{"compound": "ScHfF7", "space_group": "Cmmm", "system": "element: F, temperature: 800, vacancies: 0", "method": "PET-MAD corrected by r2SCAN, by classical dynamics", "log₁₀ of the 800 K F ionic conductivity σ (defect-free lattice, may be an upper limit) [log₁₀ of S/cm]": -1.37}